r2SCAN+D3(BJ) gives the point defect Pt_Au (next to 2 Br) in orthorhombic Au4FBr3 (Cmm2, no. 35) (1 in 16) (remark: doubtful: the moment doesn't fit the electron count, so bands are partly filled on this k-mesh) a net spin magnetic moment per cell of 0.778 Bohr magnetons and a maximum local spin moment of 0.283 Bohr magnetons. r2SCAN+rVV10 predicts that K2IrBr4Cl2 (C2/m) has an E_above_hull of 2 meV atom⁻¹, an E_coh of 3.22 eV atom⁻¹, a D_calc of 4.39 g/cm3 and a formation energy with SOC of -1.232 eV atom⁻¹. r2SCAN gives Ca15Ge8SiO32 (P1) a D_calc of 3.55 g/cm3, an energy relative to competing phases of 31 meV atom⁻¹ and an E_coh of 5.58 eV atom⁻¹. r2SCAN+rVV10 gives rhombohedral SnAg12Te7 (R-3, no. 148) a number of electrons in occupied 4d states per Ag atom of 9.9, an Ag 4d-band center vs. VBM (occupied states) of -4.75 eV, a number of electrons in occupied 5s states per Sn atom of 1.8, a Sn 5s-band center vs. VBM (occupied states) of -6.29 eV, a number of electrons in occupied 5p states per Sn atom of 2.0 and a number of electrons in occupied 5s states per Te atom of 1.8.